Compound, Space group, System, Theory, Remark, Result
BaSr2In2O6, I4/mmm, -, r2SCAN shifted to the HSE06 gap, -, static refractive index n(0) 1.94; high-frequency dielectric constant ε_∞ 3.76; refractive index at a wavelength of 589 nm 2.01; long-wavelength birefringence 0.028; birefringence at 589 nm 0.043; direct optical absorption onset E_onset at 1 μm⁻¹ 2.89 eV
60Ta2O5·40TiO2 glass, -, -, r2SCAN+rVV10, a learned potential made the glass; this method failed its lab check; its conductivities tend to be low, "thermal conductivity (Allen-Feldman, 600 K) 0.905 W/m·K"
Ag2GeTe3, Cc, electrons, r2SCAN with spin–orbit coupling, "The undoped crystal's own electrons and holes change the coefficient by 10 μV/K or more up to 10¹⁸ per cm³ at 300 K, up to 10¹⁹ at 600 K and up to 10²⁰ at 900 K, and the second set's often at heavier doping and lower temperature too. Those values hang on the gap, and on giving electrons and holes the same relaxation time. r2SCAN usually makes a gap too narrow. HSE06 gives these bands a gap of 0.27 eV", Seebeck coefficient α for a doping density of 1e+18/cm³ at 300 K -133 μV/K; Seebeck coefficient α for a doping density of 1e+19/cm³ at 300 K -115 μV/K; Seebeck coefficient α for a doping density of 1e+20/cm³ at 300 K -88 μV/K; Seebeck coefficient α for a doping density of 1e+21/cm³ at 300 K -37 μV/K
La6Mg23Ru, Fm-3m, -, r2SCAN meta-GGA, -, shear modulus 23.3 GPa; Young's modulus 58.3 GPa; Poisson coefficient 0.25; calculated density 3.16 g/cm^3; B 39.5 GPa; Ranganathan–Ostoja-Starzewski anisotropy index 0.47
V6WRe, P4/mmm, -, r2SCAN meta-GGA, -, enthalpy of formation -0.18 eV per atom
CuMnS2, Pmma, -, r2SCAN meta-GGA, -, Cu atomic magnetic moment μ(Cu) -0.14 μ_B; Mn atomic magnetic moment μ(Mn) 3.90 μ_B
KCuTe, P63/mmc, -, "AMSET without the carriers' screening of phonons (r2SCAN's bands fitted to HSE06's, with spin-orbit coupling)", -, "AMSET-calculated electron mobility μ_e at 600 K 84 cm2/V·s; (S²σ)_max (n-type, T = 600 K, AMSET) 3.8 μW/(cm K²); S (AMSET, n_e = 10¹⁹ cm⁻³, T = 600 K) -188 μV/K; maximum figure of merit zT under electron doping at 600 K using an assumed lattice thermal conductivity 0.20; electron mobility μ_e at 600 K along the second-highest-mobility axis (AMSET) 103 cm2/V·s; Fröhlich scattering rate for electrons in the pristine material at 600 K 103.0 per ps"
La3Pd4Ga4, Immm, -, r2SCAN meta-GGA, -, "ε″ (interband, 0.5 eV) 66; ε″ (interband, 0.75 eV) 42; ε″ (interband, 1 eV) 34; ε″ (interband, 1.25 eV) 32; ε″ (interband, 1.5 eV) 27; ε″ (interband, 2 eV) 17"
LiCaYBr6, P-31c, "Li vacancy, in the growth that favours it most", r2SCAN+rVV10 with HSE06 band edges, further charges may be stable, formation energy (E_F = E_g/2) 0.27 eV
CdC5N4H5Cl3, P21/c, -, r2SCAN+rVV10, -, enthalpy of formation -0.36 eV per atom
Ba2Mo3O8, C2/m, -, PET-OMat-S (machine-learned potential), -, volume 16.3 Å^3/atom
SiO2, Ia-3d, "biaxial ε_∥ = -0.75%, (111) plane", PET-OMAD-S (machine-learned potential), -, strain energy 0.658 meV/atom; average in-plane stress (tensile positive) -0.762 GPa